First-principles data

* hexagonal beryllium (10-10) (#194): DFT (r2SCAN) (remark: on (10−10)) ΔE‡_diss from H2O(g) (r²SCAN) 0.17 eV, dissociation barrier of adsorbed H2O (r2SCAN) 0.70 eV, transition-state (TS) energy for H2O splitting at the r2SCAN level 0.174 eV